Formula  Space group  System  Functional  Remark  Defect formation energy with EF halfway between the VBM and CBM [eV]
alpha-MgSO4  -  interstitial H (H(i)), in the growth limit that most favours this defect  r²SCAN with HSE06 band edges  -  1.96
MgSnN2  I-42d, #122  C replacing N (C(N)), in equilibrium with the host's decomposition products  r²SCAN with HSE06 band edges  -  4.33
InAlSb2  I-42d, #122  Al monovacancy (V(Al)), in the growth limit that most favours this defect  r²SCAN+rVV10 with HSE06 band edges  further charges may be stable  1.90
Ba2Si  Pnma, #62  Si monovacancy (V(Si)), in the growth limit that most favours this defect  r²SCAN with HSE06 band edges  further charges may be stable  0.02
1T-PtS2  -  As replacing S (As(S)), in the growth limit that most favours this defect  r²SCAN+rVV10 with HSE06 band edges  -  0.82
Sr2ZnSbP  P21/m, #11  O replacing Sb (O(Sb)), in the growth limit that most favours this defect  r²SCAN+rVV10 with HSE06 band edges  -  3.31
Sr4BiI5  C2/m  I on Bi's site, in the growth that favours it most  r²SCAN+rVV10 with HSE06 band edges  further charges may be stable  -0.11
Sr2SmSbO6  P21/c, #14  Sr on the Sm site (Sr(Sm)), in the growth limit that most favours this defect  r²SCAN with HSE06 band edges  -  -0.44